RhLiCsF$_{6}$ (P312) was studied in HSE06, where its calculated minimum direct energy gap equals 2.35 eV.
Within r2SCAN+rVV10, HfBeRb$_{2}$Se$_{4}$ (Fddd) is found to have a mean atoms-in-molecules (AIM) basin volume for Rb of 30.5 Å³, a mean atoms-in-molecules (AIM) basin volume for Be of 2.5 Å³, a mean atoms-in-molecules (AIM) basin volume for Hf of 15.6 Å³ and a mean atoms-in-molecules (AIM) basin volume for Se of 42.6 Å³.